compound	symmetry	system	theory	result
cubic Ba4LaSn3O12	No. 229	-	r2SCAN	Ba 5d PDOS at E_F (states/eV/Ba atom) 0.043; La 5d PDOS at E_F (states/eV/La atom) 0.003; La 4f PDOS at E_F (states/eV/La atom) 0.014; Sn 5s PDOS at E_F (states/eV/Sn atom) 0.001; Sn 5p PDOS at E_F (states/eV/Sn atom) 0.005; O 2p PDOS at E_F (states/eV/O atom) 0.74
orthorhombic Ba2Ag5Zn5	No. 47	-	r2SCAN	ε″ (interband, 0.5 eV) 73; ε″ (interband, 0.75 eV) 52; ε″ (interband, 1 eV) 34; ε″ (interband, 1.25 eV) 23; ε″ (interband, 1.5 eV) 17; ε″ (interband, 2 eV) 13
C3H10Cl5Hg2N	P-1	-	r2SCAN+rVV10	cell volume per atom 14 Å3/atom
orthorhombic CaLa2Pt2PdSn3(010) surface	No. 38	13.1 Å film	HSE06	calculated band gap 0.0 eV
Ba4NiRh2Zn	P-6m2	-	r2SCAN+rVV10	formation energy per atom -0.2 eV atom⁻¹
orthorhombic La2Ni2Si	No. 71	-	r2SCAN	d_NN(Ni–Si) 2.42 Å; d_NN(La–Ni) 3.02 Å
tetragonal La6Ag3N2	No. 139	-	r2SCAN	wavelength of the reflectance dip 480 nm; R at the reflectance dip 33 %
rhombohedral RbNiF6	No. 166	on the lattice of RbPdF6	r2SCAN	magnetic moment per atom 0.1 μB per atom
V4SiC2	Cmcm	dilute Al solute	r2SCAN	Al solution enthalpy -0.20 eV; enthalpy of dissolution per Al atom at saturation 0.46 eV; lattice volume change per dissolved aluminum atom 2.4 Å^3
Ba4UTi3O12	I4/mmm	-	r2SCAN+U	average electron effective mass 1.50 mₑ
tetragonal Sr2FeIr4Ge3	No. 115	on the lattice of Ca2FeIr4Ge3	r2SCAN	⟨d_NN⟩ 2.610 Å; average distance from the Sr site to its 16 nearest neighbors 3.251 Å
triclinic Sr2ZrVO6	No. 2	-	r2SCAN+U	magnetic moment per atom 0.0 μB per atom
tetragonal SrCaGe2O6	No. 123	1 + 1 superlattice	HLE17	average electron effective mass 0.18 mₑ
monoclinic RhCuTe4	No. 10	-	SevenNet-l3i5 (machine-learned potential)	compression modulus 35 GPa
2H-SiC	No. 186	-	a thermal average over PBEsol's bands (fitted to HSE06's, with spin-orbit coupling)	m*_h,cond (HSE06 bands) 1.178 mₑ
triclinic CeSe2Br2	No. 2	-	r2SCAN+rVV10 shifted to the HSE06 gap	static refractive index n(0) 2.46; high-frequency dielectric constant ε_∞ 6.05; refractive index at 589 nm 2.58; static electronic birefringence 0.204; birefringence at a wavelength of 589 nm 0.156; direct absorption onset at α = 1 μm⁻¹ 1.63 eV